When ScMg₂Pt₃ (P4/mmm, #123) is calculated with DFT-r2SCAN, the reflectance (450 nm) is 56 %, the reflectance (550 nm) is 63 %, the reflectance (633 nm) is 67 % and the reflectance (650 nm) is 67 %.

We ran DFT-PBEsol on cubic double perovskite Sr₂CrNbO₆ (no spin) and found that its volume is 11.8 Å³ per atom.

We ran DFT-r2SCAN on Ca₂Mg (I4/mmm, #139) and found that its wavelength (dip in reflectance) is 420 nm and its reflectance (dip in reflectance) is 50 %.

When In7Te10 (R32) is calculated with DFT-r2SCAN, the calculated widest gap near the Fermi level is 1.363 eV and the calculated gap between filled and empty levels is 1.363 eV.

When the (110) surface of Cs4SiS4 (P42/nmc) is calculated with DFT-r2SCAN, the surface energy is 0.10 J/m².

We ran DFT-r2SCAN on FePd2Au2 (I4/mmm) and found that its largest spin moment within a sphere is 3.42 μB.

When F on S's site in SiS2 (P21/c) (site 4e at 0.25 0.14 0.49) is calculated with DFT-HSE06, the transition level above valence band (+1/0) is 2.20 eV, the transition level below conduction band (+1/0) is 1.88 eV, the transition level above valence band (0/-1) is 2.55 eV and the transition level below conduction band (0/-1) is 1.53 eV.

We ran r²SCAN+rVV10 on Fm-3m Ar(111) on R-3m Sb2Te3(0001) and found that its work of separation is 0.118 J/m², its shortest distance across is 3.95 Å and its interface dipole is -0.0872 eV.